Within DFT-r2SCAN, Ba4PdO6 (R-3c) is found to have a VB1–VB2 splitting of 0.22 eV. Holes trapped by the film itself in Si42.86N57.14 glass (at.%) (mean of the individual site values) was studied in DFT-r2SCAN (remark: the same calculation in HSE06 failed its lab check in oxides; a learned potential made the glass), where its (+1/+2) thermodynamic transition level above the valence band edge equals -0.43 eV, its (0/+1) thermodynamic transition level above the valence band edge equals -0.13 eV and its (0/+2) thermodynamic transition level above the valence band edge equals -0.27 eV. Within HSE06 + spin-orbit coupling, TlLuTe2 (R-3m) is found to have an undoped a-axis Seebeck coefficient at 600 K of 19 uV/K, a c-axis Seebeck coefficient αc (undoped, T = 600 K) of 544 uV/K and a c-axis Seebeck coefficient αc (undoped, T = 900 K) of 367 uV/K. Within r²SCAN + spin-orbit coupling, SrYAgTeSe2 (Cmcm) is found to have a spin-splitting energy ΔE (VB) of 0.00 meV, a k-linear spin-splitting coefficient of the valence band of 0.00 eV Å, a magnitude of the conduction-band spin splitting of 0.00 meV and a SOC-induced spin-splitting parameter α (conduction band) of 0.00 eV Å. The (110) surface of rock-salt InAs (Fm-3m) (16.0 Å film) was studied in DFT-r2SCAN, where its avg. NN distance rNN equals 2.775 Å, its geometric slab thickness excluding atomic radii equals 14.13 Å and its shortest interatomic distance equals 2.740 Å. Within r²SCAN+rVV10 with HSE06 band edges, F-43m GaSb(110) on Pnnm InS(010) is found to have a ΔEv (GaSb relative to InS) of 1.20 eV and a ΔEc (GaSb relative to InS) of -0.08 eV. monoclinic Cr2Nb2C3 (C2/m) was studied in DFT-r2SCAN, where its modulus of rigidity (G) equals 152 GPa and its modulus of elasticity in tension equals 373 GPa. RhSn2 (I4/mcm) was studied in DFT-r2SCAN, where its CIELAB lightness L* equals 79, its CIE 1976 a* coordinate equals -1, its yellowness (b*) equals 8 and its CIELAB chroma C* equals 8. Within DFT-r2SCAN, SrRhSn5 (P4/mmm) is found to have a bare conduction-electron plasma energy Ep of 4.00 eV, a lowest of the three principal unscreened plasma energies of 3.74 eV, a lowest plasmon energy ħω_pl of 13.40 eV, a negative of the ratio of the real to the imaginary part of the permittivity at 633 nm of 0.28, a fraction of incident sunlight absorbed by an opaque specimen of 34 % and a light transmittance τv of a 10 nm layer of 17 %. A Cu_Ag center in orthorhombic Ag2K3F7 (Ccce) (substituted fraction x = 1/4) was studied in DFT-HSE06 (remark: doubtful: it includes the strain energy of another functional's geometry), where its substitution energy E_sub equals -3.16 eV. Within HSE06 + spin-orbit coupling, electron carriers in orthorhombic NiLa4O8 (Cmmm) is found to have a S (300 K, doping 1e+18 cm⁻³) of -662 uV/K, a S (300 K, doping 1e+19 cm⁻³) of -464 uV/K, a S (300 K, doping 1e+20 cm⁻³) of -272 uV/K and a S (300 K, doping 1e+21 cm⁻³) of -102 uV/K. monoclinic SnSi4Ge2C (Cm) ((001) biaxial strain, ε = -4.5%) was studied in DFT-PBEsol (remark: doubtful), where its frequency of the lowest Γ-point optical mode (negative values denote imaginary frequencies) equals 48.38 cm^-1.